First-principles data

[r2SCAN+rVV10 with HSE06 band edges] B3 AlSb (110)/cubic ScAuSn (110) interface: valence offset (film less substrate) = -1.22 eV, conduction offset (film less substrate) = 0.17 eV